Simulation summary

[DFT (r2SCAN)] Ca-Ga compound CaGa2 (P6_3/mmc): compression modulus = 55 GPa
[DFT (r2SCAN)] manganese cobalt ruthenium antimonide MnCoRuSb (F-43m): compression modulus = 187 GPa
[DFT (r2SCAN)] KMoSbO5 (P2_1/c): compression modulus = 28 GPa
[DFT (PBEsol)] hafnium nitride Hf6N (P-31m): compression modulus = 132 GPa
[r2SCAN+rVV10] Sc5Sb4Te (Immm): compression modulus = 72 GPa
[MACE-MPA-0 (machine-learned potential)] Al5PBi2Sb2 (I-4m2): compression modulus = 56 GPa
[DFT (r2SCAN)] Mg2Zn2InNS4 (P3m1): compression modulus = 86 GPa
[r2SCAN+U] CsBa2Cr2F11 (I4/mmm): compression modulus = 43 GPa
[r2SCAN+rVV10] Zr2O2SeS (P4/nmm): compression modulus = 165 GPa
[r2SCAN+U] alpha-Co2P2O7 (P21/c): compression modulus = 131 GPa
[DFT (r2SCAN)] Sr-Ir-Cu compound SrIrCu2 (R-3m): compression modulus = 83 GPa
[DFT (PBEsol)] ScOF (R-3m): compression modulus = 156 GPa
[DFT (PBEsol)] B1 LiCl: compression modulus = 35 GPa; vs measured: bulk modulus = 29.8 GPa
[DFT (r2SCAN)] calcium yttrium iridium oxide CaYIrO6 (P-31c): compression modulus = 95 GPa
[DFT (r2SCAN)] neodymium copper tin sulfide Nd3CuSnS7 (P6_3): compression modulus = 57 GPa
[r2SCAN+rVV10] MnSe (P4/nmm): compression modulus = 24 GPa
[DFT (r2SCAN)] YSc4S4 (C2/m): compression modulus = 88 GPa
[DFT (r2SCAN)] yttrium gallium silicide Y6GaSi2 (P-62m): compression modulus = 66 GPa
[DFT (r2SCAN)] KNaGeO3 (Pna21): compression modulus = 50 GPa
[DFT (r2SCAN)] silver copper gallium selenide AgCuGa2Se4 (I-4): compression modulus = 64 GPa
[hybrid DFT (HSE06)] Ru2CuAl3 (Cmmm): compression modulus = 190 GPa
[DFT (r2SCAN)] Ba3TeO6 (R-3): compression modulus = 97 GPa
[r2SCAN+rVV10] Cu2TeS (P-4m2): compression modulus = 80 GPa
[DFT (r2SCAN)] cobalt silicide Co2Si3 (P-3m1): compression modulus = 210 GPa